Computed values

PET-MAD-S 1.6 (machine-learned potential) run on orthorhombic HfWO5 (space group Pmn2_1, no. 31) finished: unit-cell volume = 199.2 Å³, number of atoms in the cell = 14
DFT-r2SCAN run on ScMgB4 (space group Pmma) finished: unit-cell volume (12 atoms) = 117.5 Å³
MS1 run on cubic RuRhP (space group F-43m, no. 216) finished: unit-cell volume = 166.2 Å³, number of formula units Z = 4
DFT-r2SCAN run on tetragonal BaAu3Ga4 (space group P4/mmm, no. 123) finished: unit-cell volume (8 atoms) = 172.3 Å³
DFT-r2SCAN run on GeSe2 (space group Fdd2) finished: unit-cell volume (Z = 24) = 2202 Å³
PET-OMat-S (machine-learned potential) run on rhombohedral AlCu (space group R-3m, no. 166) finished: unit-cell volume (hexagonal axes) = 81.68 Å³, number of atoms in the cell = 6
DFT-PBEsol run on tetragonal ZnInGaTe4 (space group I-4, no. 82) finished: unit-cell volume = 434.8 Å³, number of formula units Z = 2
DFT-r2SCAN run on tetragonal Co3SiH (space group I4/mcm, no. 140) finished: unit-cell volume = 174.2 Å³, number of atoms in the cell = 20
DFT-PBEsol run on CdHfTiO5 (space group Cmc21) finished: unit-cell volume (Z = 4) = 425.0 Å³
r²SCAN+rVV10 run on monoclinic Li2SeI6 (space group C2/m, no. 12) finished: unit-cell volume = 652.3 Å³, number of atoms in the cell = 18, volume per atom = 36.24 Å³
DFT-r2SCAN run on hexagonal Sr2ZnSn3 (space group P6_3/mmc, no. 194) finished: unit-cell volume (Z = 2) = 365.4 Å³
DFT-r2SCAN run on LiBTeO5 (space group Cc) finished: unit-cell volume (Z = 4) = 310.4 Å³, volume per atom = 9.700 Å³
DFT-r2SCAN run on tetragonal Cu9Mg2GaSn4Te16 (space group P-4, no. 81) finished: unit-cell volume = 934.1 Å³, number of formula units Z = 1, volume per atom = 29.19 Å³
DFT-r2SCAN run on hexagonal Mn2SnGe (space group P-6m2, no. 187) finished: unit-cell volume = 73.76 Å³, number of formula units Z = 1
DFT-r2SCAN run on rhombohedral Pr4Te3Se (space group R-3m, no. 166) finished: unit-cell volume (hexagonal axes) = 757.9 Å³, number of atoms in the cell = 24
DFT (LDA) run on YTaO4 (space group P-4m2) finished: unit-cell volume = 65.19 Å³, number of atoms in the cell = 6
DFT-r2SCAN run on cubic Ti4NiBe3 (space group Im-3m, no. 229) finished: unit-cell volume (16 atoms) = 206.9 Å³
DFT (LDA) run on Zr2AgAl (space group Pmm2) finished: unit-cell volume (Z = 1) = 74.00 Å³
DFT-PBEsol run on TaNb2N3 (space group Amm2) finished: unit-cell volume = 127.8 Å³, number of atoms in the cell = 12
MACE-MPA-0 (machine-learned potential) run on InGa4N5 (space group I-4) finished: unit-cell volume = 248.2 Å³, number of atoms in the cell = 20
DFT-r2SCAN run on rhombohedral Sc3CrO6 (space group R-3, no. 148) finished: unit-cell volume (hexagonal axes) = 680.4 Å³, number of formula units Z = 6, volume per atom = 11.34 Å³
optPBE-vdW run on orthorhombic Ca2PN3 (space group Cmce, no. 64) finished: unit-cell volume = 613.5 Å³, number of atoms in the cell = 48
DFT-r2SCAN run on tetragonal NpAu2Ge2 (space group I4/mmm, no. 139) (remark: not the ground state; doubtful: the cell isn't fully relaxed) finished: unit-cell volume (10 atoms) = 200.3 Å³
DFT-PBEsol run on tetragonal Lu2TiAlO6 (space group I4/m, no. 87) finished: unit-cell volume = 209.6 Å³, number of formula units Z = 2